[r2SCAN+rVV10] trigonal K3La3Te2S4 [No. 164]: cell volume = 379.3 Å³, number of formula units Z = 1
[GGA-PBE] tetragonal dimanganese boride: unit cell volume (Z = 4) = 106.6 Å³
[r2SCAN+rVV10] Sr8BiSb3I4 [R-3m]: volume of the unit cell (hexagonal axes, 48 atoms) = 1897 Å³, volume per atom = 39.53 Å³
[PET-OMAD-S (machine-learned potential)] monoclinic Ta5VN3 [No. 8]: unit cell volume = 227.9 Å³, number of atoms in the cell = 18, volume per atom = 12.66 Å³